Task: estimate the r²SCAN result for FeH3 (No. 221).
Answer: avg. Bader charge (Fe) 0.66 e and avg. Bader charge (H) -0.22 e

Task: estimate the r²SCAN result for CaSn3O(PO4)3 (P21/m).
Answer: avg. Bader charge (Ca) 1.71 e, avg. Bader charge (Sn) 2.08 e, avg. Bader charge (P) 3.86 e and avg. Bader charge (O) -1.50 e